DFT results

Compound & Functional & Remark & Harmonic specific heat at 500 K [J g⁻¹ K⁻¹] & Harmonic specific heat at 600 K [J g⁻¹ K⁻¹] \\
\hline
melt-quenched amorphous SiO₂-TiO₂-Al₂O₃ (molar ratio 76.6:17:6.4) & r2SCAN+rVV10 & a learned potential made the glass & 0.942 & 1.00 \\
melt-quenched amorphous SnO₂-ZnO-HfO₂ (molar ratio 62:24:14) & r2SCAN+rVV10 & a learned potential made the glass & 0.433 & 0.447 \\
amorphous Al89La11 oxynitride with 43% N & r2SCAN+rVV10 & a learned potential made the glass & 0.806 & 0.847 \\
melt-quenched amorphous HfO₂-Y₂O₃-La₂O₃ (molar ratio 86.4:10.2:3.4) & r2SCAN+rVV10 & a learned potential made the glass & 0.340 & 0.350 \\